Calculations on CaAg2ZnIn [Imm2] with r2SCAN meta-GGA yield a reflectance (λ = 450 nm) of 62 %, a reflectance (λ = 550 nm) of 78 %, a reflectance (λ = 633 nm) of 77 % and a reflectance (λ = 650 nm) of 75 %.

With HSE06 hybrid DFT, we obtain for BaFr2P2O6 [R-3m, No. 166] a calculated minimum direct energy gap of 6.01 eV, a calculated band gap with SOC of 5.67 eV and a calculated minimum vertical band gap in the presence of SOC of 5.99 eV.

Calculations on Cu3Ba2O4Cl2 [I4/mmm, No. 139] with HSEsol yield a calculated energy gap of 1.96 eV.

Calculations on Ag2YLa [P4/mmm, No. 123] with r2SCAN meta-GGA yield an average Bader volume of La of 23.8 Å^3, an average Bader volume of Y of 18.2 Å^3 and an average Bader volume of Ag of 30.5 Å^3.